Calculated properties

C14 Laves phase Cu3Mg2Si by DFT (PBEsol) → unit-cell volume (Z = 2) 165.9 Å³, volume per atom 13.82 Å³
ZnRuN2 (zinc ruthenium nitride) in #122 by r2SCAN meta-GGA → volume of the unit cell (Z = 4) 189.8 Å³
TaNbN2 in Pmma by DFT (PBEsol) → cell volume V 83.54 Å³, number of formula units Z 2
Ti-Co-Pd compound Ti2Co2Pd in #127 by r²SCAN+rVV10 → cell volume 131.5 Å³, number of formula units Z 2, volume per atom 13.15 Å³